DFT results

| crystal | functional | top of the phonon spectrum calculated with PBEsol [cm-1] | most negative phonon frequency (PBEsol, 0 if no imaginary modes) [cm-1] | PBEsol frequency of the lowest zone-center optical mode (imaginary given as negative) [cm-1] | PBEsol harmonic phonon heat capacity C_V at 298 K [J/(mol K)] |
|---|---|---|---|---|---|
| chalcopyrite CdSiAs2 | PBEsol, harmonic | 400 | 0 | 45 | 90.8 |